CsHoCoSe₃ (space group Cmcm, No. 63), at T = 600 K by r2SCAN+rVV10 => median vg of heat-carrying phonons along the direction of lowest κ 1.1 km/s, median relaxation time of heat-carrying phonons along the lowest-κ direction 8.9 ps
Mg₂MnO₄ (space group Cmmm, No. 65), at T = 300 K by r2SCAN+U => median speed of heat-carrying phonons along the highest-κ direction 4.1 km/s, τ_median of heat carriers along the axis of largest κ 5.0 ps
MgHgS₂ (space group P4̄m2, No. 115), at T = 300 K by DFT-r2SCAN => median speed of heat-carrying phonons along the highest-κ direction 2.4 km/s, τ_median of heat carriers along the axis of largest κ 2.9 ps
Y3CrS6 (space group Pnnm), at 300 K by DFT-r2SCAN => median vg of heat-carrying phonons along the direction of lowest κ 2.0 km/s, median relaxation time of heat-carrying phonons along the lowest-κ direction 9.2 ps
CaSnI₄ (space group C2/m, No. 12), at T = 300 K by r2SCAN+rVV10 => median speed of heat-carrying phonons along the highest-κ direction 1.1 km/s, τ_median of heat carriers along the axis of largest κ 7.3 ps
BaRu₂O₆ (space group P3̄1m, No. 162), at T = 600 K by DFT-r2SCAN => median speed of heat-carrying phonons along the highest-κ direction 2.1 km/s, τ_median of heat carriers along the axis of largest κ 2.8 ps
Ba2ScAlTe5 (space group Cmc21), at 300 K by r2SCAN+rVV10 => median vg of heat-carrying phonons along the direction of lowest κ 1.1 km/s, median relaxation time of heat-carrying phonons along the lowest-κ direction 23 ps
alpha-copper pyrophosphate, at T = 300 K by DFT-r2SCAN => median speed of heat-carrying phonons 2.8 km/s
Pt₂CrSe₆ (space group C2/m, No. 12), at T = 300 K by r2SCAN+rVV10 => median vg of heat-carrying phonons along the direction of lowest κ 0.89 km/s, median relaxation time of heat-carrying phonons along the lowest-κ direction 35 ps
BaGeTeO6 (space group P-31c), at 600 K by DFT-r2SCAN => median vg of heat-carrying phonons along the direction of lowest κ 2.1 km/s, median relaxation time of heat-carrying phonons along the lowest-κ direction 7.2 ps
tritin tetroxide (space group P2₁/c, No. 14), at T = 300 K by r2SCAN+rVV10 => median speed of heat-carrying phonons along the highest-κ direction 1.9 km/s, τ_median of heat carriers along the axis of largest κ 30 ps
Li2C2N8·2H2O (space group P-1), at 300 K by r2SCAN+rVV10 => median speed of heat-carrying phonons along the highest-κ direction 3.1 km/s
Ga₂Se₂S (space group Imm2, No. 44), at T = 600 K by r2SCAN+rVV10 => median vg of heat-carrying phonons along the direction of lowest κ 1.4 km/s, median relaxation time of heat-carrying phonons along the lowest-κ direction 16 ps
chromium(III) sulfide (space group P2₁/m, No. 11), at T = 600 K by DFT-r2SCAN => median speed of heat-carrying phonons along the highest-κ direction 2.5 km/s, τ_median of heat carriers along the axis of largest κ 6.1 ps
tantalum triselenide (space group P2₁/m, No. 11), at T = 600 K by r2SCAN+rVV10 => median speed of heat-carrying phonons along the highest-κ direction 1.6 km/s, τ_median of heat carriers along the axis of largest κ 8.6 ps
kermesite (antimony oxysulfide), at T = 300 K by r2SCAN+rVV10 => median vg of heat-carrying phonons along the direction of lowest κ 1.4 km/s, median relaxation time of heat-carrying phonons along the lowest-κ direction 20 ps